crystal, symmetry, method, remark, magnetic moment per formula unit [μB]
FeZrHfSi2, "C2/m, no. 12", r²SCAN, -, 0.00
Sn6SiO8, P63mc, HSEsol, -, 0.00
TiAlScO5, "Pnnm, no. 58", r²SCAN, -, 0.00
TiCr2Ga5, I4/mmm, r²SCAN, not the ground state, 6.63
Co2Fe3V3, "P-4m2, no. 115", GGA-PBEsol, another spin order may be lower, 8.20
Ba4HfRu3O12, R-3m, N12, other calculations of this phase find no net moment, 3.78
V2Al4O9, "P-3c1, no. 165", r²SCAN+U, -, 0.00
Mo3MnCa3LiO16, "P-4, no. 81", r²SCAN+rVV10, -, 0.00
RbLuZr2O6, R-3, r²SCAN, -, 0.00
Zr3Te4, "P6_3/m, no. 176", r²SCAN+rVV10, -, 0.00
Ni2Co2Fe, "I4/mmm, no. 139", TPSS, -, 7.27
MgLi2SiO4, "P2/c, no. 13", r²SCAN, -, 0.00